Simulation summary

gamma-FeSi₂, +4.5% [110]/[001] shear strain by PBEsol+DMFT → electronic heat capacity coefficient 9.225 mJ/(mol K²)
amorphous Ti83Zr17 oxide by r2SCAN+rVV10 (remark: a learned potential made the glass) → phonon entropy S_ph (T = 300 K) 2.06 k_B per atom, E_ZPE 73.8 meV per atom
Cr₃W(110) (No. 225), 10.3 Å thick layer by PBEsol+DMFT → electronic heat capacity coefficient 11.200 mJ/(mol K²)
AgPt₃B (No. 44) by DFT (r2SCAN) → distance to the convex hull 10 meV per atom, energy of cohesion 5.47 eV atom⁻¹, N(E_F) 0.30 per eV per atom, bare electronic specific heat coefficient γ 3.50 mJ/(mol K²), density 16.35 g/cc, E_form (SOC) -0.222 eV atom⁻¹